Calculated properties

Y3ScIr4 (P4/mmm) was studied in DFT (r2SCAN), where its unit cell volume (8 atoms) equals 152.2 Å³ and its volume per atom equals 19.02 Å³.
Within DFT (r2SCAN), cubic Be8Pd7Fe (Fd-3m) is found to have a unit cell volume (128 atoms) of 1384 Å³.
SbNbN2Cl2 (R3m) was studied in optB88-vdW, where its volume of the unit cell (hexagonal axes) equals 322.2 Å³, its number of formula units Z equals 3 and its volume per atom equals 17.90 Å³.
Within rVV10, monoclinic TaMnSe3 (P2_1/m) is found to have a volume of the conventional unit cell (Z = 2) of 213.2 Å³.
Within vdW-DF-cx, monoclinic Zn6ZrHfY4 (C2/m) is found to have a unit cell volume of 483.3 Å³ and a number of formula units Z of 2.
Within DFT (r2SCAN), tetragonal CoFeNb4 (I422) is found to have a cell volume V (Z = 2) of 188.9 Å³ and a volume per atom of 15.74 Å³.
Within DFT (PBE), tetragonal Sn2CaPbO6 (P4/mmm) is found to have a conventional cell volume (Z = 1) of 137.2 Å³.
Cd2SSe (P-4m2) was studied in DFT (PBEsol), where its unit cell volume equals 105.9 Å³ and its number of formula units Z equals 1.
EuVSe4 (I41/amd) was studied in SevenNet-0 (machine-learned potential), where its unit-cell volume equals 745.2 Å³ and its number of atoms in the cell equals 24.
tetragonal Co2YKO6 (P4/mmm) was studied in MACE-MPA-0 (machine-learned potential), where its unit-cell volume equals 110.4 Å³, its number of atoms in the cell equals 10 and its volume per atom equals 11.04 Å³.
Within DFT (r2SCAN), orthorhombic ordered Hf0.5Ti0.5Nb3 (Cmmm) is found to have a unit cell volume (16 atoms) of 293.4 Å³.
cubic Sn2Pd (Fm-3m) was studied in PET-MAD-S 1.6 (machine-learned potential), where its unit cell volume (Z = 4) equals 275.0 Å³.